Simulation summary

## ZnO0.86N0.1/Si
r2SCAN meta-GGA results
remark: a learned potential made the glass; this method failed its lab check
insulator density: 5.099 g/cm³
insulator's optical permittivity: 4.516